Formula	Symmetry	Method	Intrinsic Seebeck coefficient along the a axis at 300 K [uV/K]	Intrinsic Seebeck coefficient along the a axis at 600 K [uV/K]	Intrinsic Seebeck coefficient along the a axis at 900 K [uV/K]	Intrinsic Sbb(300 K) [uV/K]	Intrinsic Sbb(600 K) [uV/K]	Intrinsic Sbb(900 K) [uV/K]
intermetallic Rb3Au7	Cmmm, no. 65	HSE06 + spin-orbit coupling	-5	-12	-17	7	16	25